Simulation summary

crystal; symmetry; method; remark; result
PuRuB4; Cmmm, no. 65; DFT-LDA; not the ground state; net magnetic moment 4.36 μB per formula unit
TlGaSe2; I4/mcm, no. 140; r2SCAN+rVV10; -; magnetic moment 0.00 μB/formula unit
CsZnCl3; Amm2, no. 38; r2SCAN meta-GGA; -; net moment per formula unit 0.00 μB
MnPt2Zn6; C2/m, no. 12; r2SCAN meta-GGA; -; magnetic moment 4.30 μB/formula unit
Eu2Co4AsP3; Amm2, no. 38; DFT (PBEsol); another spin order may be lower; total magnetic moment 16.07 μB per formula unit
CuAl2-type FeGe2; -; revPBE+D3; in its own antiferromagnetic order; total magnetic moment per formula unit 0.00 μB
AgCuB2S4; P2221; HSEsol; -; magnetic moment 0.00 μB per formula unit
LiAl6Sb6I; Pmn21, no. 31; r2SCAN+rVV10; -; total spin moment 0.00 μB per formula unit
Ti3CrC4; Cmmm; OFR2; -; total spin moment per formula unit 1.64 μB
MnFeO2(OH); Pbcn, no. 60; r2SCAN+U+rVV10; -; magnetic moment per formula unit 0.00 μB
Ag2GeSeS2; Imm2, no. 44; r2SCAN+rVV10; -; total spin moment 0.00 μB/formula unit
zircon-type YCrO4; -; r2SCAN meta-GGA; -; net moment 1.00 μB/formula unit
LiNiO2; P21/c; r2SCAN+U; -; magnetic moment 0.00 μB per formula unit
Y4CoPt6Ga6; Im-3m, no. 229; DFT (PBE); -; total magnetic moment 0.03 μB per formula unit
Y2FeS4; Fd-3m; r2SCAN+rVV10; -; total magnetic moment 0.00 μB per formula unit
Ag2InGaTe4; I-4, no. 82; r2SCAN meta-GGA; -; total spin moment 0.00 μB/formula unit
Nb7Mn6B2C6; P6/m; DFT (PBE); -; magnetic moment per formula unit 0.00 μB
Cu3Mg2O6; C2/m, no. 12; r2SCAN meta-GGA; -; net magnetic moment 0.00 μB per formula unit
HgCd4S5; R3m, no. 160; r2SCAN meta-GGA; -; total spin moment 0.00 μB/formula unit
Ag6MgGe2O6; P-31m, no. 162; r2SCAN meta-GGA; -; magnetic moment 0.00 μB/formula unit
HfNiB2; Pnma, no. 62; r2SCAN meta-GGA; -; total magnetic moment 0.00 μB per formula unit
Sr2Ge3; C2/m; r2SCAN meta-GGA; -; net magnetic moment 0.00 μB per formula unit
PaRh6As4; P-6m2; DFT (PBE); -; magnetic moment 0.00 μB/formula unit
half-Heusler LiBeN; -; r2SCAN meta-GGA; -; magnetic moment 0.00 μB/formula unit
NbCo5; Cmmm, no. 65; HSE12s; doubtful: the cell isn't fully relaxed; total magnetic moment per formula unit 9.45 μB
CuSnZn2O4; Pmm2; WC; "doubtful: the smearing may have much effect on the result; another spin order may be lower"; net magnetic moment 0.86 μB/formula unit
EuSbBS4; Pnma, no. 62; r2SCAN meta-GGA; -; magnetic moment 7.0 μB per formula unit
K2VF6; C2/m, no. 12; r2SCAN+U; the magnetic order is undecided; total magnetic moment per formula unit 1.00 μB
BaTa2O3(PO4)2; R32; r2SCAN meta-GGA; -; total spin moment 0.00 μB/formula unit
AgIn3Sb2Te2; P-4m2, no. 115; r2SCANh; -; magnetic moment per formula unit 0.00 μB
Rb2GeTeO6; R3; r2SCAN meta-GGA; -; total magnetic moment 0.00 μB per formula unit
Cd6Zn(SH)S6Cl; Cm, no. 8; r2SCAN+rVV10; -; magnetic moment 0.00 μB per formula unit